{"compound": "orthorhombic LaNbRh2Bi2", "space_group": "#31", "method": "hybrid DFT (HSE06)", "calculated least direct gap [eV]": 1.16, "calculated band gap with spin-orbit coupling [eV]": 0.95, "calculated least direct gap with spin-orbit coupling [eV]": 1.04}
{"compound": "tetragonal Rh2PtGa", "space_group": "#123", "method": "DFT (r2SCAN)", "elastic constant (C11) [GPa]": 315, "elastic constant (C12) [GPa]": 180, "elastic constant (C13) [GPa]": 215, "elastic constant (C33) [GPa]": 298, "elastic constant (C44) [GPa]": 133, "elastic constant (C66) [GPa]": 101}
{"compound": "orthorhombic Sr2ZnAs2", "space_group": "#72", "system": "evaluated at temperature T = 600 K", "method": "r2SCAN+rVV10", "frequency below which heat is carried (50%) [cm-1]": 44, "frequency below which heat is carried (90%) [cm-1]": 123}
{"compound": "monoclinic Y6Sb2AsTe3", "space_group": "#12", "method": "r2SCAN+rVV10", "field gradient Vzz (Sb) [×10²¹ V/m²]": 1.62, "field gradient's asymmetry (Sb)": 0.80, "quadrupole coupling size (Sb) [MHz]": 21.3, "highest NQR line (Sb) [MHz]": 5.82, "field gradient Vzz (As) [×10²¹ V/m²]": -1.98, "field gradient's asymmetry (As)": 0.19}
{"compound": "BaAu2BiSb", "space_group": "P21/m", "method": "r2SCAN+rVV10", "elastic constant (C44) [GPa]": 28.9, "elastic constant (C55) [GPa]": 28.0, "elastic constant (C66) [GPa]": 28.2, "elastic constant (C15) [GPa]": 1.1, "elastic constant (C25) [GPa]": -3.6, "elastic constant (C35) [GPa]": 4.1}
{"compound": "Cs2MgFe(CN)6", "space_group": "Fm-3m", "system": "57Fe Mössbauer spectrum", "method": "DFT (r2SCAN)", "isomer shift against α-iron (Fe) [mm/s]": -0.19, "quadrupole splitting (Fe) [mm/s]": 0.00}
{"compound": "monoclinic CaTl2I4", "space_group": "#12", "method": "GW (G0W0 from r2SCAN)", "calculated smallest direct gap [eV]": 4.693}
{"compound": "monoclinic La4NiGe", "space_group": "#15", "method": "DFT (r2SCAN)", "electrons per atom (filled shells, La 5d)": 2.3, "band centre from the Fermi level (filled shells, La 5d) [eV]": -1.49, "electrons per atom (filled shells, La 4f)": 0.2, "band centre from the Fermi level (filled shells, La 4f) [eV]": -1.29, "electrons per atom (filled shells, Ni 3d)": 8.8, "band centre from the Fermi level (filled shells, Ni 3d) [eV]": -2.22}